Simulation summary

CaRh2Sn2 in I4/mmm by DFT-r2SCAN => unscreened plasma energy of the conduction electrons 4.09 eV, smallest principal Drude plasma energy ħω_p 3.60 eV, position of the lowest plasmon resonance 12.16 eV, quasi-static Q_LSPR (−ε_1/ε_2) at 633 nm 0.05, solar energy absorption of an opaque layer 46 %, visible transmittance T_vis at a film thickness of 10 nm 34 %
RuInO4 in P2/c, (001) surface, 7.8 Å film by DFT-r2SCAN (remark: not the ground state) => E_vac − E_CBM 5.4 eV
Ba3In2O6 in I4/mmm, In vacancy by r2SCAN with HSE06 band edges => unpaired-electron count n_unp at a net charge of +1 0.00, unpaired-electron count n_unp at a net charge of 0 1, unpaired-electron count n_unp at a net charge of -1 0.00, unpaired-electron count n_unp at a net charge of -2 1, unpaired-electron count n_unp at a net charge of -3 0.00
CaNiSi2 in Cmcm by r2SCAN+rVV10 => volume per atom 17 Å³ per atom
Zr2I3Br in Pmn21 by r2SCAN+rVV10 => E_above_hull 13 meV atom⁻¹, cohesive energy of the solid 4.12 eV/atom, mass per unit volume 5.78 g/cm³, DFT+SOC formation energy -1.138 eV/atom
(100)-oriented Cd4ZnBe3S8 surface in P1 by r2SCAN+rVV10 => surface energy 0.6 J m⁻²
lead selenide (100)/hexagonal molybdenum ditelluride (0001) stack by r2SCAN+rVV10 with HSE06 band edges => valence-band offset (PbSe minus MoTe2) 0.606 eV
Hf3VGa2N2 in P3m1 by DFT-r2SCAN => elastic stiffness C11 294 GPa, elastic stiffness C12 91.4 GPa, elastic stiffness C13 110 GPa, elastic stiffness C33 264 GPa, elastic stiffness C44 126 GPa, elastic stiffness C14 4.6 GPa
Zn3MnSe4 in P-43m by DFT-r2SCAN => Neel temperature 6.8 K, mean-field critical temperature 11 K, Weiss constant θ -9.6 K, magnon band width 2.8 meV, spin-wave velocity along the fastest direction 0.94 km/s, lowest spin-wave speed c_min 0.59 km/s
TlNbO2F2 in Pc by DFT-HSE06 => calculated electronic band gap 4.2 eV
As4S3O in P1, (001) biaxial strain, ε_∥ = +3%, ε_⊥ = 0 by HSE06+D3(BJ) => calculated minimum direct band gap 1.004 eV, total energy per atom referenced to zero strain 11.47 meV atom⁻¹, ⟨σ_∥⟩ (tension positive) 2.741 GPa
SrGaGeH in P3m1 by DFT-r2SCAN (remark: without LO-TO splitting) => ω_max(Γ) 1199 cm-1